DFT results

We ran HSE06 hybrid DFT on monoclinic PdO(OH) (P21, No. 4) and found that its unit cell volume (Z = 2) is 70.80 Å³.
We ran r2SCAN meta-GGA on tetragonal MnFe2Pd (P4/mmm, No. 123) and found that its unit cell volume (80 atoms) is 1061 Å³.
When cubic Hf3VC4 (Pm-3m, No. 221) is calculated with DFT (PBEsol), the unit cell volume (Z = 1) is 91.47 Å³.
When orthorhombic Ge2SeS (Pmc21, No. 26) is calculated with r2SCAN+rVV10, the unit cell volume is 177.5 Å³ and the number of atoms in the cell is 8.
When trigonal Fr3HCl2 (P-3m1, No. 164) is calculated with HSE06 hybrid DFT, the unit cell volume (6 atoms) is 257.4 Å³.
We ran GFN1-xTB (tight binding) on monoclinic SiC (C2/c, No. 15) and found that its unit cell volume is 176.3 Å³ and its number of atoms in the cell is 16.
When tetragonal Cu3Ga (I4/mmm, No. 139) is calculated with r2SCAN meta-GGA, the unit cell volume (8 atoms) is 97.12 Å³.
When trigonal PdAuTlPb (P3m1, No. 156) is calculated with DFT (PBEsol), the unit cell volume is 90.56 Å³ and the number of formula units Z is 1.
When cubic Er4NiIn (F-43m, No. 216) is calculated with DFT (PBE), the unit cell volume is 2417 Å³ and the number of formula units Z is 16.
When Pb4Ga2NbVO12 (I4/mmm) is calculated with PET-OMat-S (machine-learned potential), the unit cell volume (40 atoms) is 505.5 Å³ and the volume per atom is 12.64 Å³.
When monoclinic MgBePbSiAs4 (C2, No. 5) is calculated with PET-MAD-S 1.6+D3(BJ) (machine-learned potential), the unit cell volume (Z = 6) is 1111 Å³.
We ran r2SCAN meta-GGA on orthorhombic InGa2PSb2 (Imm2, No. 44) and found that its unit cell volume (Z = 2) is 333.0 Å³.